First-principles data

## KAg2PS4 (No. 121)
PBEsol+D3(BJ) results
conventional cell volume (16 atoms): 331.5 Å³

## ZrTiWTe6 (No. 149)
r2SCAN+rVV10 results
cell volume: 249.6 Å³
number of atoms in the cell: 9
volume per atom: 27.74 Å³

## BPO4 (No. 218)
r2SCAN+rVV10 results
unit cell volume (36 atoms): 461.5 Å³

## ScCoSn (Pnma)
DFT (r2SCAN) results
unit cell volume: 222.7 Å³
number of atoms in the cell: 12

## La4AuIn12 (Im-3m)
DFT (r2SCAN) results
unit cell volume: 895.9 Å³
number of atoms in the cell: 34

## Re6RhPt (No. 187)
DFT (r2SCAN) results
cell volume: 116.3 Å³
number of formula units Z: 1
volume per atom: 14.54 Å³

## Ga2Te5 (No. 12)
MACE-MPA-0 (machine-learned potential) results
remark: doubtful: it relaxed to a cell whose proportions differ from the given one's by over 8%
unit-cell volume: 449.7 Å³
number of formula units Z: 2
volume per atom: 32.12 Å³

## CdSn2ZnO4 (No. 44)
r2SCAN+D3(BJ) results
unit-cell volume (16 atoms): 263.0 Å³
volume per atom: 16.44 Å³

## ScNbTcIn (No. 216)
DFT (r2SCAN) results
cell volume: 292.2 Å³
number of atoms in the cell: 16
volume per atom: 18.26 Å³

## InAsS (No. 11)
HSEsol results
conventional cell volume: 127.6 Å³
number of formula units Z: 2
volume per atom: 21.27 Å³

## TaWAs2 (No. 25)
DFT (PBEsol) results
volume of the unit cell: 65.96 Å³
number of formula units Z: 1

## HfC (P63mc)
DFT (PBEsol) results
unit-cell volume: 247.8 Å³
number of formula units Z: 8
volume per atom: 15.49 Å³

## LaYSc2In4 (No. 166)
DFT (r2SCAN) results
unit-cell volume (hexagonal axes): 614.9 Å³
number of formula units Z: 3
volume per atom: 25.62 Å³

## MgGa2GeO6 (No. 146)
r2SCAN+D3(BJ) results
cell volume (hexagonal axes, 30 atoms): 286.8 Å³

## Be3CdSe2Te2 (No. 5)
DFT (r2SCAN) results
cell volume V (16 atoms): 358.9 Å³
volume per atom: 22.43 Å³

## CsHfO2F (P4/mmm)
hybrid DFT (HSE06) results
volume of the unit cell: 77.60 Å³
number of atoms in the cell: 5

## CdSiPBi (No. 24)
DFT (PBEsol) results
conventional cell volume: 418.4 Å³
number of atoms in the cell: 16

## GeOsS (Pmn21)
DFT (r2SCAN) results
unit-cell volume (Z = 2): 96.36 Å³
volume per atom: 16.06 Å³

## Pd (No. 225)
DFT (PBE) results
unit-cell volume: 61.18 Å³
number of atoms in the cell: 4
volume per atom: 15.30 Å³

## Rh3As2 (No. 115)
DFT (PBEsol) results
volume of the conventional unit cell: 75.82 Å³
number of formula units Z: 1

## Fe6GeSi (No. 123)
DFT (r2SCAN) results
unit cell volume: 93.12 Å³
number of formula units Z: 1

## CuC3NH4I (No. 2)
HSE06+D3 results
unit cell volume: 255.5 Å³
number of atoms in the cell: 20

## SrMg2B30C6N24 (No. 147)
DFT (r2SCAN) results
unit cell volume (63 atoms): 602.9 Å³

## Ca2V2O7 (No. 12)
DFT (r2SCAN) results
conventional cell volume: 323.4 Å³
number of atoms in the cell: 22

## AlTaO4 (P2/c)
DFT (r2SCAN) results
conventional cell volume: 120.7 Å³
number of formula units Z: 2

## fcc Cu
DFT (PBEsol) results
unit-cell volume: 45.81 Å³
number of atoms in the cell: 4

## TiNb3Hg (No. 107)
r2SCAN+rVV10 results
volume of the conventional unit cell (Z = 2): 180.4 Å³

## C12H10Cl2N6S2Zn (No. 15)
r2SCAN+rVV10 results
unit cell volume: 1503 Å³
number of atoms in the cell: 132

## ScIn2Sn (No. 123)
DFT (r2SCAN) results
volume of the conventional unit cell: 93.00 Å³
number of formula units Z: 1

## cubic BaTiO3
DFT (PBE) results
cell volume V (Z = 1): 65.48 Å³
volume per atom: 13.10 Å³

## LiAuO2 (No. 63)
PET-OMat-S (machine-learned potential) results
unit cell volume: 211.7 Å³
number of formula units Z: 4
volume per atom: 13.23 Å³

## Ga5SbAs4 (No. 160)
DFT (LDA) results
unit cell volume (hexagonal axes): 710.0 Å³
number of formula units Z: 3